{"compound": "monoclinic SnSSe", "space_group": "No. 15", "system": "two-dimensional crystal, 1-layer", "method": "r²SCAN+D3(BJ)", "energy of cleavage [J m-2]": 0.29}
{"compound": "FeB-type YNi", "method": "BLYP", "E_form [eV per atom]": -0.57}
{"compound": "D03 Fe3Ga", "space_group": "No. 225", "method": "PBE0", "E_form [eV per atom]": -0.07}
{"compound": "monoclinic Fe5Ni5Cu2", "space_group": "No. 12", "method": "r²SCAN", "saturation magnetisation μ_0M_s [T]": 1.55, "electron spin polarisation at ε_F [%]": -54}
{"compound": "rhombohedral Y8AsP3Te4", "space_group": "No. 166", "method": "r²SCAN+rVV10", "phosphorus 3p band centre (filled states only, Fermi level at zero) [eV]": -3.38, "Te 5s orbital occupancy per atom": 1.6, "tellurium 5s band centre (filled states only, Fermi level at zero) [eV]": -12.35, "Te 5p orbital occupancy per atom": 4.6, "tellurium 5p band centre (filled states only, Fermi level at zero) [eV]": -3.95}
{"compound": "Li2MoO4", "space_group": "Fd-3m", "method": "SevenNet-l3i5 (machine-learned potential)", "longitudinal sound speed in the polycrystalline material [km s⁻¹]": 5.565, "transverse elastic wave velocity in the polycrystal [km s⁻¹]": 2.911, "Debye temperature from elastic wave velocities [K]": 433.0}
{"compound": "orthorhombic La3TiO6", "space_group": "No. 36", "method": "PBEsol+DMFT at 600 K", "proportion of the DMFT states at the poorer bandgap edge belonging to one kind of magnetic ion [%]": 52}
{"compound": "monoclinic FeTe2O5Br", "space_group": "No. 14", "method": "AM05", "net magnetic moment μ [μ_B/atom]": 0.00}
{"compound": "rhombohedral CaAl2B2O7", "space_group": "No. 155", "system": "2 GPa", "method": "LDA", "calculated smallest direct gap [eV]": 4.721}
{"compound": "trigonal Ce2AgAuSn2", "space_group": "No. 156", "method": "PBEsol+SOC", "density of electronic states g(E) within roughly 0.2 eV on either side of the Fermi level [states/eV per atom]": 2.566, "largest local magnetic moment (spin contribution) [μ_B]": 0.823, "largest orbital moment magnitude on any atom [μ_B]": 0.677}
{"compound": "orthorhombic MgCo2Ga3", "space_group": "No. 63", "method": "r²SCAN", "(ρλ)_max (worst transport axis) [×10⁻¹⁶ Ω m²]": 18.8}
{"compound": "rhombohedral Sc2HfCo9", "space_group": "No. 166", "method": "r²SCAN", "E_form [eV per atom]": -0.18}
{"compound": "14H-SiC", "space_group": "No. 156", "method": "r²SCAN", "powder SHG coefficient [pm/V]": 6.10, "maximum SHG coefficient d for parallel pump and harmonic polarizations [pm/V]": 10.9, "Miller's delta [pm/V]": 0.035}
{"compound": "amorphous O-La-Al (20 at.% La and 20 at.% Al, balance O)", "system": "Ti at the La position", "method": "HSE", "remark": "this method missed its lab check; a learned potential made the glass", "SD of vertical charge transition level from E_VBM across defect sites (q: +1 → 0) [eV]": 0.14, "SD of vertical charge transition level from E_VBM across defect sites (q: 0 → +1) [eV]": 0.16, "SD of vertical charge transition level from E_VBM across defect sites (q: -1 → 0) [eV]": 0.13}
{"compound": "C4H8AgNO2S", "space_group": "P212121", "method": "r²SCAN+rVV10", "calculated single-layer band gap [eV]": 3.86}
{"compound": "rhombohedral K2Zr(BO3)2", "space_group": "No. 166", "system": "Si at the B position, defect formation energy minimized over growth conditions", "method": "r²SCAN with HSE06 band edges", "remark": "further charges may be stable", "ΔE_f(q = +1) with the Fermi energy at the VBM [eV]": -0.95, "ΔE_f(q = 0) with the Fermi energy at the VBM [eV]": 2.27, "ΔE_f(q = -1) with the Fermi energy at the VBM [eV]": 5.30}